Compound; Space group; Theory; Result
orthorhombic Ga5NP3As; Imm2; DFT-PBEsol; "volume of the conventional unit cell 370.5 Å³; number of atoms in the cell 20"
rhombohedral ZnIn2SiO6; R3; DFT (r2SCAN); volume of the conventional unit cell (hexagonal axes, 30 atoms) 318.9 Å³